First-principles data

r2SCAN+rVV10 run on IO₃RbU (space group P2₁/m, no. 11) finished: energy above hull = 0.0 meV/atom, cohesive energy = 5.55 eV/atom, density = 5.93 g/cm³, formation energy with spin-orbit coupling = -2.769 eV/atom
r2SCAN+rVV10 run on Ca2P2Se6 (space group R-3) finished: energy above hull = 47 meV/atom, cohesive energy = 3.79 eV/atom, density = 3.82 g/cm³
DFT-r2SCAN run on Zn2B2O5 (space group P-1) finished: energy above hull = 53 meV/atom, cohesive energy = 5.44 eV/atom, density = 4.45 g/cm³
r2SCAN+rVV10 run on Ag₂AuCsTe₂ (space group C2/m, no. 12) finished: energy above hull = 34 meV/atom, cohesive energy = 3.08 eV/atom, density = 7.47 g/cm³, formation energy with spin-orbit coupling = -0.417 eV/atom
r2SCAN+rVV10 run on As₂CaMgSr (space group Cmc2₁, no. 36) finished: energy above hull = 0.0 meV/atom, cohesive energy = 3.72 eV/atom, density = 3.81 g/cm³
r2SCAN+rVV10 run on Na2SrAg2Sb2 (space group R-3m) finished: energy above hull = 13 meV/atom, cohesive energy = 2.90 eV/atom, density = 5.39 g/cm³, formation energy with spin-orbit coupling = -0.599 eV/atom
DFT-r2SCAN run on Nd2O2Se (space group P-3m1) (remark: 4f levels left out) finished: energy above hull = 0.0 meV/atom, density = 6.78 g/cm³
DFT-r2SCAN run on ceria (CeO2) (space group Fm-3m) finished: energy above hull = 0.0 meV/atom, cohesive energy = 6.94 eV/atom, density = 7.11 g/cm³ [observed: density 7.13 g/cm³ (cubic, polycrystal, 294 K)]
r2SCAN+rVV10 run on CsS₃SiTl (space group P1̄, no. 2) finished: energy above hull = 0.0 meV/atom, cohesive energy = 3.90 eV/atom, density = 4.33 g/cm³, formation energy with spin-orbit coupling = -1.012 eV/atom
r2SCAN+U run on CaCu₃Fe₂O₁₂Sb₂ (space group Pn3̄, no. 201) finished: energy above hull = 9 meV/atom, density = 6.10 g/cm³, formation energy with spin-orbit coupling = -1.632 eV/atom
r2SCAN+U run on BiO₅PV (space group P1̄, no. 2) finished: energy above hull = 67 meV/atom, density = 5.98 g/cm³, formation energy with spin-orbit coupling = -2.141 eV/atom
r2SCAN+rVV10 run on C₂₀H₈Br₂O₂ (space group P2₁/c, no. 14) finished: energy above hull = 255 meV/atom, cohesive energy = 5.70 eV/atom, density = 2.07 g/cm³
r2SCAN+rVV10 run on C8H8Br2O2 (space group P21/c) finished: energy above hull = 279 meV/atom, cohesive energy = 4.62 eV/atom, density = 2.16 g/cm³
r2SCAN+rVV10 run on AuBr₆Cu₂Tl₂ (space group P1̄, no. 2) finished: energy above hull = 76 meV/atom, cohesive energy = 2.84 eV/atom, density = 6.74 g/cm³, formation energy with spin-orbit coupling = -0.466 eV/atom
r2SCAN+rVV10 run on Se₁₂Te₁₇ (space group P1, no. 1) finished: energy above hull = 124 meV/atom, cohesive energy = 2.48 eV/atom, density = 5.14 g/cm³, formation energy with spin-orbit coupling = 0.105 eV/atom
r2SCAN+rVV10 run on BaFSe₂Y (space group P4/mmm, no. 123) finished: energy above hull = 53 meV/atom, cohesive energy = 5.45 eV/atom, density = 4.99 g/cm³